xilingolite (Pb3Bi2S6) by r²SCAN+rVV10 => vibrational entropy at 50 K 90 J/(mol K), vibrational entropy at 100 K 201 J/(mol K), vibrational entropy at 200 K 360 J/(mol K), vibrational entropy at 298 K 463 J/(mol K), vibrational entropy at 600 K 650 J/(mol K), vibrational entropy at 1000 K 790 J/(mol K)
ZnB2C8N8 [P-3m1] by r²SCAN+rVV10 => vibrational entropy at 50 K 38 J/(mol K), vibrational entropy at 100 K 112 J/(mol K), vibrational entropy at 200 K 253 J/(mol K), vibrational entropy at 298 K 365 J/(mol K), vibrational entropy at 600 K 606 J/(mol K), vibrational entropy at 1000 K 811 J/(mol K)
MgTe [Pmmn] by r²SCAN+rVV10 => vibrational entropy at 50 K 16.2 J/(mol K), vibrational entropy at 100 K 34.0 J/(mol K), vibrational entropy at 200 K 60.8 J/(mol K), vibrational entropy at 298 K 79.0 J/(mol K), vibrational entropy at 600 K 112.8 J/(mol K), vibrational entropy at 1000 K 138.0 J/(mol K); vs experiment: MgTe (phase not stated): standard entropy 74.5 J/(mol K) (298 K)
Dy2Ru2O7 [Fd-3m] by r²SCAN => vibrational entropy at 50 K 15 J/(mol K), vibrational entropy at 100 K 55 J/(mol K), vibrational entropy at 200 K 142 J/(mol K), vibrational entropy at 298 K 218 J/(mol K), vibrational entropy at 600 K 384 J/(mol K), vibrational entropy at 1000 K 518 J/(mol K)
RhPTe [P2_13] by r²SCAN => vibrational entropy at 50 K 4.5 J/(mol K), vibrational entropy at 100 K 20.7 J/(mol K), vibrational entropy at 200 K 54.9 J/(mol K), vibrational entropy at 298 K 80.4 J/(mol K), vibrational entropy at 600 K 129.6 J/(mol K), vibrational entropy at 1000 K 167.1 J/(mol K)
NbNiP [Pnma] by r²SCAN => vibrational entropy at 50 K 3.3 J/(mol K), vibrational entropy at 100 K 17.7 J/(mol K), vibrational entropy at 200 K 50.1 J/(mol K), vibrational entropy at 298 K 75.0 J/(mol K), vibrational entropy at 600 K 123.9 J/(mol K), vibrational entropy at 1000 K 161.4 J/(mol K)
Ba7Ag(BO3)6 [P-1] by r²SCAN => vibrational entropy at 50 K 90 J/(mol K), vibrational entropy at 100 K 253 J/(mol K), vibrational entropy at 200 K 528 J/(mol K), vibrational entropy at 298 K 739 J/(mol K), vibrational entropy at 600 K 1184 J/(mol K), vibrational entropy at 1000 K 1558 J/(mol K)
CsReF6 [R-3] by r²SCAN => vibrational entropy at 50 K 57.6 J/(mol K), vibrational entropy at 100 K 120.8 J/(mol K), vibrational entropy at 200 K 209.6 J/(mol K), vibrational entropy at 298 K 272.8 J/(mol K), vibrational entropy at 600 K 399.2 J/(mol K), vibrational entropy at 1000 K 498.4 J/(mol K)
Ca2AlGeP [P2_1/m] by r²SCAN => vibrational entropy at 50 K 13.5 J/(mol K), vibrational entropy at 100 K 47.5 J/(mol K), vibrational entropy at 200 K 109.5 J/(mol K), vibrational entropy at 298 K 153.5 J/(mol K), vibrational entropy at 600 K 236.5 J/(mol K), vibrational entropy at 1000 K 299.5 J/(mol K)
HfO2 [Pmn2_1] by r²SCAN => vibrational entropy at 50 K 3.6 J/(mol K), vibrational entropy at 100 K 14.1 J/(mol K), vibrational entropy at 200 K 36.9 J/(mol K), vibrational entropy at 298 K 57.0 J/(mol K), vibrational entropy at 600 K 101.7 J/(mol K), vibrational entropy at 1000 K 138.0 J/(mol K); vs experiment: HfO2 (monoclinic, P21/c): standard entropy 59.4 J/(mol K) (298 K)
Th2O(PO4)2 [Cmce] by r²SCAN => vibrational entropy at 50 K 25 J/(mol K), vibrational entropy at 100 K 81 J/(mol K), vibrational entropy at 200 K 183 J/(mol K), vibrational entropy at 298 K 265 J/(mol K), vibrational entropy at 600 K 445 J/(mol K), vibrational entropy at 1000 K 597 J/(mol K)
BaReH9 [Cmcm] by r²SCAN => vibrational entropy at 50 K 24 J/(mol K), vibrational entropy at 100 K 55 J/(mol K), vibrational entropy at 200 K 103 J/(mol K), vibrational entropy at 298 K 142 J/(mol K), vibrational entropy at 600 K 242 J/(mol K), vibrational entropy at 1000 K 344 J/(mol K)
CdInPS [R3m] by r²SCAN+rVV10 => vibrational entropy at 50 K 22.0 J/(mol K), vibrational entropy at 100 K 52.4 J/(mol K), vibrational entropy at 200 K 101.2 J/(mol K), vibrational entropy at 298 K 136.4 J/(mol K), vibrational entropy at 600 K 202.8 J/(mol K), vibrational entropy at 1000 K 252.8 J/(mol K)
zeolite Li-ABW (LiAlSiO4·H2O) by r²SCAN => vibrational entropy at 50 K 8 J/(mol K), vibrational entropy at 100 K 31 J/(mol K), vibrational entropy at 200 K 86 J/(mol K), vibrational entropy at 298 K 136 J/(mol K), vibrational entropy at 600 K 258 J/(mol K), vibrational entropy at 1000 K 366 J/(mol K)
Bi2CuIrO8 [Cmmm] by r²SCAN => vibrational entropy at 50 K 24 J/(mol K), vibrational entropy at 100 K 78 J/(mol K), vibrational entropy at 200 K 185 J/(mol K), vibrational entropy at 298 K 272 J/(mol K), vibrational entropy at 600 K 458 J/(mol K), vibrational entropy at 1000 K 606 J/(mol K)
LiErO2 [P2_1/c] by r²SCAN => vibrational entropy at 50 K 5.2 J/(mol K), vibrational entropy at 100 K 19.6 J/(mol K), vibrational entropy at 200 K 52.4 J/(mol K), vibrational entropy at 298 K 80.8 J/(mol K), vibrational entropy at 600 K 142.0 J/(mol K), vibrational entropy at 1000 K 190.8 J/(mol K)
WMoTe3Se [P-6m2] by r²SCAN+rVV10 => vibrational entropy at 50 K 22.8 J/(mol K), vibrational entropy at 100 K 71.4 J/(mol K), vibrational entropy at 200 K 152.4 J/(mol K), vibrational entropy at 298 K 207.0 J/(mol K), vibrational entropy at 600 K 308.4 J/(mol K), vibrational entropy at 1000 K 384.0 J/(mol K)
K2Ag2GeS4 [Fddd] by r²SCAN => vibrational entropy at 50 K 64.8 J/(mol K), vibrational entropy at 100 K 146.7 J/(mol K), vibrational entropy at 200 K 266.4 J/(mol K), vibrational entropy at 298 K 346.5 J/(mol K), vibrational entropy at 600 K 497.7 J/(mol K), vibrational entropy at 1000 K 611.1 J/(mol K)
MgHg3Te4 [I-42m] by r²SCAN+rVV10 => vibrational entropy at 50 K 109.6 J/(mol K), vibrational entropy at 100 K 204.8 J/(mol K), vibrational entropy at 200 K 326.4 J/(mol K), vibrational entropy at 298 K 402.4 J/(mol K), vibrational entropy at 600 K 540.0 J/(mol K), vibrational entropy at 1000 K 641.6 J/(mol K)
Ir3Sn7 [Im-3m] by r²SCAN => vibrational entropy at 50 K 45 J/(mol K), vibrational entropy at 100 K 145 J/(mol K), vibrational entropy at 200 K 292 J/(mol K), vibrational entropy at 298 K 387 J/(mol K), vibrational entropy at 600 K 558 J/(mol K), vibrational entropy at 1000 K 684 J/(mol K)
Hg2ZnTe3 [Cc] by r²SCAN+rVV10 => vibrational entropy at 50 K 76.2 J/(mol K), vibrational entropy at 100 K 148.2 J/(mol K), vibrational entropy at 200 K 241.2 J/(mol K), vibrational entropy at 298 K 298.8 J/(mol K), vibrational entropy at 600 K 402.0 J/(mol K), vibrational entropy at 1000 K 478.2 J/(mol K)
Cs2LiAl3F12 [R-3m] by r²SCAN => vibrational entropy at 50 K 50 J/(mol K), vibrational entropy at 100 K 131 J/(mol K), vibrational entropy at 200 K 290 J/(mol K), vibrational entropy at 298 K 421 J/(mol K), vibrational entropy at 600 K 697 J/(mol K), vibrational entropy at 1000 K 916 J/(mol K)
ZnGaSnSb3 [Imm2] by r²SCAN+rVV10 => vibrational entropy at 50 K 41.4 J/(mol K), vibrational entropy at 100 K 100.2 J/(mol K), vibrational entropy at 200 K 186.6 J/(mol K), vibrational entropy at 298 K 243.0 J/(mol K), vibrational entropy at 600 K 345.6 J/(mol K), vibrational entropy at 1000 K 421.2 J/(mol K)
Rb3InS3 [C2/m] by r²SCAN+rVV10 => vibrational entropy at 50 K 58.8 J/(mol K), vibrational entropy at 100 K 133.7 J/(mol K), vibrational entropy at 200 K 233.8 J/(mol K), vibrational entropy at 298 K 298.9 J/(mol K), vibrational entropy at 600 K 417.9 J/(mol K), vibrational entropy at 1000 K 506.8 J/(mol K)
CaYRh2Zn [Imm2] by r²SCAN => vibrational entropy at 50 K 23.0 J/(mol K), vibrational entropy at 100 K 71.5 J/(mol K), vibrational entropy at 200 K 144.0 J/(mol K), vibrational entropy at 298 K 191.0 J/(mol K), vibrational entropy at 600 K 276.5 J/(mol K), vibrational entropy at 1000 K 339.5 J/(mol K)
Cu3VTe3S [R3m] by r²SCAN => vibrational entropy at 50 K 39.2 J/(mol K), vibrational entropy at 100 K 106.4 J/(mol K), vibrational entropy at 200 K 212.0 J/(mol K), vibrational entropy at 298 K 284.0 J/(mol K), vibrational entropy at 600 K 418.4 J/(mol K), vibrational entropy at 1000 K 519.2 J/(mol K)
andalusite (Al2SiO5) by r²SCAN => vibrational entropy at 50 K 1.6 J/(mol K), vibrational entropy at 100 K 12.8 J/(mol K), vibrational entropy at 200 K 51.2 J/(mol K), vibrational entropy at 298 K 92.8 J/(mol K), vibrational entropy at 600 K 196.8 J/(mol K), vibrational entropy at 1000 K 289.6 J/(mol K); vs experiment: standard entropy 93.22 J/(mol K) (andalusite, 298 K)
Ca2NiPtO6 [P2_1/c] by r²SCAN+U => vibrational entropy at 50 K 11 J/(mol K), vibrational entropy at 100 K 48 J/(mol K), vibrational entropy at 200 K 133 J/(mol K), vibrational entropy at 298 K 206 J/(mol K), vibrational entropy at 600 K 360 J/(mol K), vibrational entropy at 1000 K 483 J/(mol K)
MnPtS4 [C2/m] by r²SCAN+rVV10 => vibrational entropy at 50 K 12.0 J/(mol K), vibrational entropy at 100 K 39.6 J/(mol K), vibrational entropy at 200 K 101.4 J/(mol K), vibrational entropy at 298 K 151.2 J/(mol K), vibrational entropy at 600 K 248.4 J/(mol K), vibrational entropy at 1000 K 323.4 J/(mol K)
LaScSb [I4/mmm] by r²SCAN+rVV10 => vibrational entropy at 50 K 15.6 J/(mol K), vibrational entropy at 100 K 46.5 J/(mol K), vibrational entropy at 200 K 90.9 J/(mol K), vibrational entropy at 298 K 119.4 J/(mol K), vibrational entropy at 600 K 170.7 J/(mol K), vibrational entropy at 1000 K 208.8 J/(mol K)
EuTl2 [P6_3/mmc] by r²SCAN => vibrational entropy at 50 K 43.5 J/(mol K), vibrational entropy at 100 K 86.7 J/(mol K), vibrational entropy at 200 K 135.9 J/(mol K), vibrational entropy at 298 K 165.3 J/(mol K), vibrational entropy at 600 K 217.2 J/(mol K), vibrational entropy at 1000 K 255.6 J/(mol K)
TiCrAs [P-62m] by r²SCAN => vibrational entropy at 50 K 4.8 J/(mol K), vibrational entropy at 100 K 21.6 J/(mol K), vibrational entropy at 200 K 57.3 J/(mol K), vibrational entropy at 298 K 83.4 J/(mol K), vibrational entropy at 600 K 133.2 J/(mol K), vibrational entropy at 1000 K 170.7 J/(mol K)